{"formula": "LaRu2GeP", "sg": "I4mm", "case": "(101) surface, ending in La over Ru and, on the other side, ending in Ru over P", "xc": "DFT (r2SCAN)", "mean specific surface energy [J/m2]": 1.86, "mean direction-averaged surface stress (tensile positive) [N/m]": 0.8}
{"formula": "Zn23Y6(100) slab", "sg": "Fm-3m, no. 225", "case": "terminated by 4 Zn over Y and, on the other side, terminated by 4 Zn over Y4Zn3", "xc": "DFT (r2SCAN)", "mean specific surface energy [J/m2]": 1.32, "mean direction-averaged surface stress (tensile positive) [N/m]": 0.3}